{"formula": "Ca6Pd3Ag", "sg": "P2_1/m, No. 11", "xc": "r²SCAN", "hull distance [meV/atom]": 81, "atomization energy per atom [eV per atom]": 3.22, "Fermi-level density of states [per eV per atom]": 0.53, "γ_bare [mJ/(mol K²)]": 12.6, "ρ [g/cm³]": 3.97}
{"formula": "Y5Pd4Zn", "sg": "P4/mmm, No. 123", "xc": "r²SCAN", "hull distance [meV/atom]": 28, "atomization energy per atom [eV per atom]": 4.63, "Fermi-level density of states [per eV per atom]": 0.61, "γ_bare [mJ/(mol K²)]": 14.4, "ρ [g/cm³]": 7.18}
{"formula": "AgPdSe2", "sg": "R3m, No. 160", "xc": "r²SCAN", "hull distance [meV/atom]": 98, "atomization energy per atom [eV per atom]": 3.18, "Fermi-level density of states [per eV per atom]": 0.64, "γ_bare [mJ/(mol K²)]": 6.00, "ρ [g/cm³]": 7.15}
{"formula": "RhPt4B3", "sg": "Cc", "xc": "r²SCAN", "hull distance [meV/atom]": 66, "atomization energy per atom [eV per atom]": 6.10, "Fermi-level density of states [per eV per atom]": 0.30, "γ_bare [mJ/(mol K²)]": 5.60, "ρ [g/cm³]": 15.26, "formation energy with SOC [eV per atom]": -0.227}
{"formula": "FeTa4Se4", "sg": "Pbam", "xc": "r²SCAN+rVV10", "hull distance [meV/atom]": 2, "atomization energy per atom [eV per atom]": 6.13, "Fermi-level density of states [per eV per atom]": 0.34, "γ_bare [mJ/(mol K²)]": 7.20, "ρ [g/cm³]": 9.11, "formation energy with SOC [eV per atom]": -0.677}
{"formula": "Ni3GeP", "sg": "Cm, No. 8", "xc": "r²SCAN", "hull distance [meV/atom]": 88, "atomization energy per atom [eV per atom]": 4.58, "Fermi-level density of states [per eV per atom]": 0.49, "γ_bare [mJ/(mol K²)]": 5.75, "ρ [g/cm³]": 7.70}
{"formula": "Pd6CuAg2", "sg": "Fmmm", "xc": "r²SCAN", "hull distance [meV/atom]": 30, "atomization energy per atom [eV per atom]": 3.84, "Fermi-level density of states [per eV per atom]": 0.76, "γ_bare [mJ/(mol K²)]": 16.11, "ρ [g/cm³]": 11.25}
{"formula": "SrCa2Ag2Ge2", "sg": "R-3m, No. 166", "xc": "r²SCAN", "hull distance [meV/atom]": 33, "atomization energy per atom [eV per atom]": 3.30, "Fermi-level density of states [per eV per atom]": 0.12, "γ_bare [mJ/(mol K²)]": 2.03, "ρ [g/cm³]": 4.94}
{"formula": "LiTl2IrO6", "sg": "C2/m, No. 12", "xc": "r²SCAN", "hull distance [meV/atom]": 44, "atomization energy per atom [eV per atom]": 4.00, "Fermi-level density of states [per eV per atom]": 0.13, "γ_bare [mJ/(mol K²)]": 3.1, "ρ [g/cm³]": 9.75, "formation energy with SOC [eV per atom]": -0.995}
{"formula": "TmNi4B", "sg": "P6/mmm, No. 191", "xc": "r²SCAN", "hull distance [meV/atom]": 0.0, "Fermi-level density of states [per eV per atom]": 0.38, "γ_bare [mJ/(mol K²)]": 5.34, "ρ [g/cm³]": 9.66}
{"formula": "Tl2InPuS4", "sg": "P2/m", "xc": "r²SCAN+rVV10", "hull distance [meV/atom]": 43, "atomization energy per atom [eV per atom]": 3.99, "Fermi-level density of states [per eV per atom]": 0.05, "γ_bare [mJ/(mol K²)]": 0.88, "ρ [g/cm³]": 7.30, "formation energy with SOC [eV per atom]": -1.027}
{"formula": "Yb4Cu2Sn5", "sg": "Pmmn, No. 59", "xc": "r²SCAN", "hull distance [meV/atom]": 0.0, "atomization energy per atom [eV per atom]": 3.52, "Fermi-level density of states [per eV per atom]": 1.01, "γ_bare [mJ/(mol K²)]": 26.1, "ρ [g/cm³]": 8.76, "formation energy with SOC [eV per atom]": -0.599}